First-principles data

* SnI$_{2}$O$_{6}$F$_{2}$ (P2$_{1}$, no. 4): r²SCAN+rVV10 and r²SCAN (remark: signs depend on the cell's orientation) piezoelectric stress coefficient (e34) -0.07 C/m², piezoelectric stress coefficient (e36) 0.04 C/m²
* Bi$_2$MgSnO$_6$ (R3): DFT (r2SCAN) (remark: signs depend on the cell's orientation) piezoelectric stress coefficient (e11) -0.02 C/m², piezoelectric stress coefficient (e14) 0.25 C/m², piezoelectric stress coefficient (e15) 2.59 C/m², piezoelectric stress coefficient (e22) 1.71 C/m², piezoelectric stress coefficient (e31) 2.49 C/m², piezoelectric stress coefficient (e33) 2.50 C/m²
* BiAcLaN (P4/nmm, no. 129): r²SCAN+rVV10 mean electron effective mass 0.28 m_e
* AlAgSiS$_{4}$ (I$\bar{4}$, no. 82): hybrid DFT (HSE06) calculated least direct gap 4.27 eV, calculated band gap with spin-orbit coupling 4.01 eV
* SnBiLaO$_{6}$ (P$\bar{3}$1c, no. 163), calculated at 300 K: DFT (r2SCAN) lattice thermal conductivity within one 100 nm grain (a) 4.5 W/(m K), lattice thermal conductivity within one 100 nm grain (b) 4.5 W/(m K), lattice thermal conductivity within one 100 nm grain (c) 3.6 W/(m K)
* RhMgYSi$_{2}$ (C2/m, no. 12): DFT (r2SCAN) mean interband ε2 from 800 to 2500 nm 24
* Ta$_{3}$PuTl$_{2}$O$_{12}$ (R$\bar{3}$m, no. 166): DFT (r2SCAN) sizes of spin moments (with spin-orbit coupling, Pu) 1.08 μB
* Bi$_{2}$O$_{2}$S (I4/mmm, no. 139): r²SCAN with spin–orbit coupling (remark: The undoped crystal's own electrons and holes change the coefficient by 10 μV/K or more up to 10¹⁹ per cm³ at 900 K, and the second set's often at heavier doping and lower temperature too. Those values hang on the gap, and on giving electrons and holes the same relaxation time. r2SCAN usually makes a gap too narrow. HSE06 gives these bands a gap of 1.27 eV) undoped Seebeck coefficient (600 K) -351 μV/K, undoped Seebeck coefficient (900 K) -210 μV/K